CdSnSb2 [I-42d] was studied in the relaxation of a second structure type (r²SCAN+rVV10), where its computed functional's gap in the α-NaFeO2-type form equals 0.00 eV.